Computed values

ordered LiCl0.75Br0.25 in Pm-3m by BEEF-vdW => volume of the conventional unit cell 144.1 Å³, number of atoms in the cell 8
BaMgAsH in P4/nmm by r2SCAN => volume of the unit cell (8 atoms) 185.7 Å³
cesium hexafluorobromate in R-3m by r2SCAN (remark: doubtful: two programs disagree under PBEsol) => unit cell volume (hexagonal axes, 24 atoms) 441.9 Å³
PbFeO2 in P4/mmm by PBE => conventional cell volume (Z = 1) 57.23 Å³
AgSn in Cmcm by HSE06 (remark: doubtful: it relaxed to a cell whose proportions differ from the given one's by over 8%) => unit-cell volume 177.2 Å³, number of formula units Z 4
ordered Ga0.75Al0.25P0.75Sb0.25 in Cm by SevenNet-l3i5 (machine-learned potential) => unit cell volume 363.4 Å³, number of atoms in the cell 16
RbAgTl2BrCl3 in Pm by PET-OMAD-S (machine-learned potential) => cell volume 252.9 Å³, number of atoms in the cell 8
BaSr2Ru3O9 in R3m by r2SCAN => conventional cell volume (hexagonal axes) 591.9 Å³, number of formula units Z 3, volume per atom 13.15 Å³
NbWTi2O8 in P2/m by PBEsol => unit-cell volume (12 atoms) 130.5 Å³
LaTl5S4 in C2/m by PBEsol => cell volume (20 atoms) 577.3 Å³, volume per atom 28.86 Å³
NaMnF4 in C2/c by r2SCAN+U => unit cell volume 294.2 Å³, number of formula units Z 4
SnCSi8 in Cm by PET-MAD-S 1.6 (machine-learned potential) => unit cell volume 377.4 Å³, number of atoms in the cell 20
Nb5As4 in I4/m by PBE => cell volume V (18 atoms) 340.1 Å³
Cu2HgSnS2Se2 in Fmm2 by PET-OMat-S (machine-learned potential) => volume of the unit cell (Z = 4) 756.3 Å³
Hf2Pd2In in P4/mbm by r2SCAN => unit-cell volume 189.3 Å³, number of formula units Z 2
germanium selenide in Pbam by optB86b-vdW => conventional cell volume (16 atoms) 381.8 Å³, volume per atom 23.86 Å³
WNbAlN3 in P-62m by PET-OMAD-S (machine-learned potential) => unit cell volume 127.4 Å³, number of formula units Z 2
NiAs-type PtPb by rev-vdW-DF2 => unit-cell volume 90.64 Å³, number of formula units Z 2
Na2B8O13 in P21/c by rVV10 => unit cell volume (Z = 4) 963.2 Å³
GeSiS4 in I-4 by PBEsol => cell volume V 271.0 Å³, number of formula units Z 2
CaNdZnTaO6 in F-43m by PBE => volume of the unit cell (40 atoms) 510.2 Å³
Mn3Te2Cl4 in Pnnm by HSE06+D3 => volume of the conventional unit cell (18 atoms) 428.0 Å³, volume per atom 23.78 Å³
Ba3Hf2ZrO9 in P-3m1 by HSE06 => conventional cell volume 219.2 Å³, number of formula units Z 1
TaMoNb4W6 in I4/mmm by r2SCAN => volume of the conventional unit cell (Z = 2) 399.0 Å³, volume per atom 16.62 Å³
Na2LaBiS4 in P2/m by r2SCAN => volume of the conventional unit cell 197.8 Å³, number of formula units Z 1, volume per atom 24.72 Å³
aluminum tetraoxycarbide in I-4 by HISS => volume of the unit cell 207.9 Å³, number of formula units Z 2, volume per atom 11.55 Å³
Mo2CrPtN in P4/mmm by MACE-MPA-0 (machine-learned potential) => cell volume 65.64 Å³, number of formula units Z 1
Li9NS3 in Pm-3m by LAK => unit cell volume (13 atoms) 166.7 Å³
HfTi2TaO8 in Pmmm by SevenNet-l3i5 (machine-learned potential) => unit-cell volume (Z = 1) 139.9 Å³
At2Br in C2 by LDA => unit cell volume (12 atoms) 473.2 Å³
CsSbP2O7 in P1 by r2SCAN => unit cell volume 202.7 Å³, number of atoms in the cell 11
Ir2Cu2Pd in R-3m by HSE03 => cell volume V (hexagonal axes, 15 atoms) 202.9 Å³, volume per atom 13.53 Å³